DFT results

the cubic double perovskite Ba$_2$YTaO$_6$ (110) surface (top layer 2 O, then Ba$_2$YTaO$_2$) was studied in r2SCAN meta-GGA, where its surface energy equals 1.48 J/m².

The point defect $\mathrm{Va_{Mo}}^{×}$ in ordered W$_{0.25}$Mo$_{0.75}$ (space group Pm$\bar{3}$n) (32-atom cell) was studied in r²SCAN+SOC, where its density of states within about 0.4 eV of the Fermi level equals 0.612 states/eV per atom.

Within r²SCAN+rVV10 with HSE06 band edges, the point defect $\mathrm{K_{In}}$ in zincblende InP (remark: further charges may be stable) is found to have a transition level above valence band (-1/-2) of 1.04 eV and a transition level below conduction band (-1/-2) of 0.37 eV.

Within r2SCAN meta-GGA, the Si(100)–Ru$_2$Si interface, with Sr segregated at the interface is found to have an interface energy of -0.37 J/m².